r2SCAN gives Ga<sub>2</sub>Ni<sub>3</sub>Tm (P6/mmm) a convex hull distance ΔE<sub>hull</sub> of 10 meV per atom, a N(E<sub>F</sub>) of 0.44 per eV per atom, a γ<sub>bare</sub> of 6.24 mJ/(mol K²) and a mass per unit volume of 9.33 g/cm3.

r2SCAN gives CuGa<sub>4</sub>IrSc<sub>2</sub> (Amm2) a convex hull distance ΔE<sub>hull</sub> of 2 meV per atom, a crystal binding energy relative to isolated atoms of 4.49 eV atom⁻¹, a N(E<sub>F</sub>) of 0.36 per eV per atom, a γ<sub>bare</sub> of 6.72 mJ/(mol K²), a mass per unit volume of 7.98 g/cm3 and an E<sub>form</sub> (SOC) of -0.680 eV atom⁻¹.

r2SCAN gives F<sub>12</sub>Hg<sub>3</sub>K<sub>5</sub> (P-62m) a convex hull distance ΔE<sub>hull</sub> of 4 meV per atom, a crystal binding energy relative to isolated atoms of 3.07 eV atom⁻¹, a N(E<sub>F</sub>) of 0.42 per eV per atom, a γ<sub>bare</sub> of 19.6 mJ/(mol K²), a mass per unit volume of 4.83 g/cm3 and an E<sub>form</sub> (SOC) of -2.261 eV atom⁻¹.

r2SCAN gives CRuSnY<sub>2</sub> (P4/mmm) a convex hull distance ΔE<sub>hull</sub> of 63 meV per atom, a crystal binding energy relative to isolated atoms of 5.63 eV atom⁻¹, a N(E<sub>F</sub>) of 0.44 per eV per atom, a γ<sub>bare</sub> of 5.20 mJ/(mol K²), a mass per unit volume of 6.88 g/cm3 and an E<sub>form</sub> (SOC) of -0.554 eV atom⁻¹.